rock-salt silver chloride [Fm-3m, no. 225]
functional: PET-OMAD-S (machine-learned potential)
unit cell volume: 161.5 Å³
number of formula units Z: 4
volume per atom: 20.19 Å³

CrMn2Co [Fm-3m]
functional: DFT-PBEsol
remark: doubtful
cell volume (Z = 4): 178.7 Å³

PbSi4C3Ge2 [I-4m2, no. 119]
functional: DFT-PBE
unit cell volume (20 atoms): 323.3 Å³

Au3MgZn2 [P-3m1]
functional: SevenNet-l3i5 (machine-learned potential)
unit cell volume: 101.2 Å³
number of formula units Z: 1

NaTlCa2O4 [Imma, no. 74]
functional: DFT (r2SCAN)
volume of the unit cell: 431.7 Å³
number of atoms in the cell: 32

Hf2NbPd15Si3 [Cmmm, no. 65]
functional: DFT-PBEsol
unit cell volume (Z = 2): 638.1 Å³
volume per atom: 15.19 Å³

Ta2OsIr [I4/mmm]
functional: DFT (r2SCAN)
cell volume V (Z = 2): 127.8 Å³
volume per atom: 15.97 Å³

ordered Ta0.25Nb0.75Ga [Cm, no. 8]
functional: PET-MAD-S 1.6 (machine-learned potential)
volume of the conventional unit cell (16 atoms): 263.5 Å³

Sc2HfSnC [P4/mmm, no. 123]
functional: DFT-PBEsol
cell volume: 89.21 Å³
number of atoms in the cell: 5

Ti8Pd [I4/mmm, no. 139]
functional: DFT-PBEsol
conventional cell volume: 289.5 Å³
number of formula units Z: 2

CsLaSn2S6 [P4/mmm, no. 123]
functional: WC
unit cell volume: 254.6 Å³
number of atoms in the cell: 10

Ba3Mg3Au6ZnCd2 [C2]
functional: DFT (r2SCAN)
unit cell volume: 749.4 Å³
number of atoms in the cell: 30

NiPdAl2 [P4/mmm, no. 123]
functional: DFT (r2SCAN)
conventional cell volume (4 atoms): 51.92 Å³
volume per atom: 12.98 Å³

Ti3Ru4Sb2 [R3m, no. 160]
functional: DFT (r2SCAN)
cell volume V (hexagonal axes): 439.8 Å³
number of formula units Z: 3

BeZn4S5 [I-4m2, no. 119]
functional: PET-OMAD-S (machine-learned potential)
cell volume: 362.9 Å³
number of atoms in the cell: 20

Br4I3Cl [Imm2, no. 44]
functional: HSE06+D3(BJ)
remark: doubtful: it relaxed to a cell whose proportions differ from the given one's by over 8%
unit cell volume (Z = 2): 543.6 Å³

Nb4P3N [P-6m2, no. 187]
functional: r²SCAN+rVV10
volume of the conventional unit cell: 350.6 Å³
number of atoms in the cell: 24
volume per atom: 14.61 Å³

MgSnO3 [R3c]
functional: r²SCAN+rVV10
cell volume (hexagonal axes): 331.2 Å³
number of formula units Z: 6

delafossite silver indium oxide [R-3m, no. 166]
functional: SCAN
unit cell volume (hexagonal axes): 175.9 Å³
number of atoms in the cell: 12
volume per atom: 14.66 Å³

GaAl2NP2 [Imm2]
functional: DFT (r2SCAN)
unit cell volume (12 atoms): 201.1 Å³

nickel beryllide (NiBe) [Pm-3m, no. 221]
functional: SCAN
cell volume (Z = 1): 17.09 Å³

Ti3ZnCN [P-3m1, no. 164]
functional: DFT (r2SCAN)
unit-cell volume (12 atoms): 146.5 Å³
volume per atom: 12.21 Å³

Rb4Sc5S10 [C2/m, no. 12]
functional: DFT (r2SCAN)
volume of the conventional unit cell (38 atoms): 959.9 Å³

KCuPdF6 [P2, no. 3]
functional: DFT (r2SCAN)
volume of the unit cell (Z = 2): 289.3 Å³